DFT results

According to GGA-PBE, Mg2AgAu (space group P4/mmm) has a volume of the unit cell (4 atoms) of 72.90 Å³.
According to PET-OMat-S (machine-learned potential), RhNi3Pd2 (space group P4/mmm) has a volume of the unit cell of 77.88 Å³ and a number of formula units Z of 1.
At the r²SCAN level, orthorhombic Au3Sb2 (space group Pbam, no. 55) shows a volume of the unit cell (Z = 2) of 249.9 Å³.
According to r²SCAN, hexagonal Y3PdIn2Al3 (space group P-62m, no. 189) has a volume of the unit cell of 197.2 Å³, a number of formula units Z of 1 and a volume per atom of 21.91 Å³.
According to MACE-MPA-0+D3(BJ) (machine-learned potential), monoclinic SnBeS2 (space group Cm, no. 8) has a volume of the unit cell of 159.0 Å³, a number of atoms in the cell of 8 and a volume per atom of 19.87 Å³.
According to LAK, orthorhombic CuFe2S3 has a volume of the unit cell of 471.8 Å³ and a number of formula units Z of 4.
According to BEEF-vdW, monoclinic Ge3Si6C (space group Cm, no. 8) has a volume of the unit cell of 385.4 Å³, a number of atoms in the cell of 20 and a volume per atom of 19.27 Å³.
At the GGA-PBEsol level, trigonal AlB2P2Sb (space group P3m1, no. 156) shows a volume of the unit cell (Z = 1) of 99.52 Å³.
According to PET-OMat-S (machine-learned potential), trigonal InAl2Sb3 (space group P3m1, no. 156) has a volume of the unit cell (Z = 1) of 193.4 Å³ and a volume per atom of 32.24 Å³.
According to Stillinger-Weber (force field), orthorhombic CdHg2S3 (space group Cmc2_1, no. 36) has a volume of the unit cell of 600.7 Å³ and a number of atoms in the cell of 24.
At the HISS level, hexagonal CsIrS2 (space group P6_3/mmc, no. 194) shows a volume of the unit cell (Z = 2) of 175.5 Å³.
According to PET-MAD-S 1.6 (machine-learned potential), cubic Cs2NaAlF6 (space group Fm-3m, no. 225) has a volume of the unit cell of 633.4 Å³ and a number of formula units Z of 4.